DFT results

With r²SCAN, we obtain for BiO₆TeV (space group P2₁2₁2) a volume of the conventional unit cell of 288.5 Å³ and a number of formula units Z of 2.
With vdW-DF-cx, we obtain for AlAs₂Ga₂N (space group Cm) a volume of the conventional unit cell of 225.5 Å³ and a number of atoms in the cell of 12.
Calculations on CaO₆PbTc₂ (space group Pmn2₁) with r²SCAN yield a volume of the conventional unit cell (Z = 2) of 243.2 Å³.
Calculations on Al₂C₇N₂Si₇ (space group Cmc2₁) with r²SCAN yield a volume of the conventional unit cell (72 atoms) of 745.9 Å³.
Calculations on Rh₃W (space group Pm-3m) with rev-vdW-DF2 yield a volume of the conventional unit cell of 56.43 Å³ and a number of formula units Z of 1.
Calculations on F₆LuW (space group Fm-3m) with r²SCAN yield a volume of the conventional unit cell of 584.9 Å³, a number of atoms in the cell of 32 and a volume per atom of 18.28 Å³.
With PET-OMAD-S (machine-learned potential), we obtain for lanthanum oxysulfide (space group I4/mmm) a volume of the conventional unit cell (Z = 2) of 187.9 Å³.
With GGA-PBEsol, we obtain for Ag₃Al₃Cu₄ (space group P3m1) a volume of the conventional unit cell of 142.1 Å³ and a number of formula units Z of 1.